B2PSb (#160), -1.5% axial strain in the [0001] direction | DFT-PBEsol | mean transverse strain 0.201 %
InGaN2 (#166), +3% axial strain in the [0001] direction | DFT-PBEsol | mean transverse strain -0.555 %
K2PdBr4 (potassium tetrabromopalladate(II)) (#123), +1% axial strain in the [001] direction | DFT-r2SCAN | mean transverse strain -0.191 %